Simulation summary

| formula | space group | system | functional | remark | result |
|---|---|---|---|---|---|
| VDy2O5 | P2_1/c | - | r2SCAN+U | - | electron density-of-states effective mass 6.9 m_e; effective density of states for electrons at room temperature 4.5e+20 cm⁻³; energy of the next same-spin conduction band above the lowest conduction band 0.01 eV; effective hole mass 14 m_e; hole density-of-states effective mass 11 m_e; VB effective density of states at room temperature 9.2e+20 cm⁻³ |
| amorphous Se0.51Sb0.37S0.12 | - | - | r2SCAN+rVV10 | - | material density 4.988 g/cm³; average bond length d_avg 2.607 Å; formation energy per atom (E_form) -0.170 eV atom⁻¹ |
| P6_3/mmc Zn(0001) on a Cmc2_1 Y3GaO6(110) substrate | - | - | r2SCAN+rVV10 | - | shortest interatomic distance across the interface 2.09 Å; dipole potential step across the interface 1.48 eV |
| Al5Pt2Ti | I4/mmm | - | r²SCAN | - | bulk modulus B 137 GPa |
| Ni14IrGe | Amm2 | - | r²SCAN | - | Ni 3d PDOS at E_F (states/eV/Ni atom) 1.09; Ir 5d PDOS at E_F (states/eV/Ir atom) 0.66; Ge 4s PDOS at E_F (states/eV/Ge atom) 0.066; Ge 4p PDOS at E_F (states/eV/Ge atom) 0.18 |
| ZrSc2N3 | Immm | - | r²SCAN | - | net magnetic moment μ 0.00 μB per atom |
| θ-TaN | P-6m2 | electrons | r2SCAN + SOC | The undoped crystal's own electrons and holes change the coefficient by 10 μV/K or more up to 10²⁰ per cm³ at 300 K, up to 10²⁰ at 600 K and up to 10²¹ at 900 K, and the second set's often at heavier doping and lower temperature too. Those values, of which some even have their sign reversed, hang on the overlap, and on giving electrons and holes the same relaxation time. r2SCAN can close a real gap. HSE06 gives these bands no gap | maximum S²σ/τ at room temperature 5.6 ×10¹⁰ W/(m K² s); maximum S²σ/τ at 600 K 15 ×10¹⁰ W/(m K² s); maximum S²σ/τ at 900 K 25 ×10¹⁰ W/(m K² s) |
| Os2NdB2 | Fddd | - | r²SCAN | - | average Bader volume of Nd 18.6 Å3; average Bader volume of Os 19.3 Å3; average Bader volume of B 9.2 Å3 |
| Bi2CoTm6 | P-62m | - | r²SCAN | 4f moments left out | largest atomic magnetic moment 1.20 μ_B; magnetisation μ_0M 0.15 T; absolute spin polarisation at the Fermi level 44 %; E(lowest non-FM order) − E(FM) 71 meV per magnetic atom |
| VO3 | C2/m | - | r2SCAN+rVV10 and HSE06 | - | maximum polar-mode LO frequency ω_LO 1137 1/cm |
| KRuO3 | Pm-3m | - | r²SCAN | - | mean atomic volume 11.7 Å³ per atom |
| ZnLa4Si3 | Pmm2 | - | r²SCAN | metallic, and in good metals electrons carry most of the heat | Pugh ratio (K/G) 1.66; v_l 4.50 km s⁻¹; v_t 2.60 km s⁻¹; v_m 2.88 km s⁻¹; θ_Debye 288 K; minimum lattice thermal conductivity κ_min 0.61 W m⁻¹ K⁻¹ |
| Sr2In5Sn | I4mm | - | r²SCAN | - | bulk modulus B 32 GPa |
| SnCdCu2Te4 | I-42m | - | HSE06+D3 | - | mean atomic volume 28.8 Å³ per atom |
| ScY3O6 | Ia-3 | - | r²SCAN | - | effective mass of electrons 0.74 m_e |
| WHg2O4 | C2/c | - | r²SCAN | - | Pugh ratio (K/G) 3.37; v_l 3.11 km s⁻¹; v_t 1.43 km s⁻¹; v_m 1.61 km s⁻¹; θ_Debye 189 K; minimum lattice thermal conductivity κ_min 0.52 W m⁻¹ K⁻¹ |
| amorphous Hf0.7Sr0.19Zr0.11O1.81 | - | - | r2SCAN+rVV10 | a learned potential made the glass | phonon heat capacity C_v(500 K) in the harmonic approximation 0.350 J/g·K; phonon heat capacity C_v(600 K) in the harmonic approximation 0.361 J/g·K |
| In2MgSeSTe2 | P1 | - | LDA | doubtful: it includes the strain energy of another functional's geometry | formation energy -0.59 eV atom⁻¹ |
| Sb3Te2 | R-3m | - | LDA | - | density of states within about 0.2 eV of the Fermi energy 0.547 states/eV per atom |
| MnCr2GeS6 | R3 | - | r²SCAN | - | first-neighbor distance r(Cr–S) 2.37 Å; first-neighbor distance r(Ge–S) 2.39 Å; first-neighbor distance r(Mn–S) 2.46 Å |
| Bi2Pt2Pd | R-3m | - | r²SCAN | - | average Bader volume of Pd 19.8 Å3; average Bader volume of Pt 20.6 Å3; average Bader volume of Bi 22.9 Å3 |
| V5TaS2 | Immm | - | r²SCAN | - | optical absorption per unit volume of a small spherical particle in water between 400 and 700 nm 10 μm²/μm³; optical absorption per unit volume of a small spherical particle in water between 700 and 1350 nm 4.2 μm²/μm³ |
| AgZrO5As | C2/c | - | HSE06 | - | high-frequency relative permittivity 3.60; real part of the refractive index 1.90; Δn 0.114; sub-bandgap reflectance 0.096; α_e 12.4 Å³ per formula unit |
| Fm-3m LiBr(100) on P63mc GaN(11-20) | - | - | r2SCAN+rVV10 with HSE06 band edges | - | valence band offset E_v(film) − E_v(substrate) -1.31 eV; conduction band offset E_c(film) − E_c(substrate) 1.62 eV |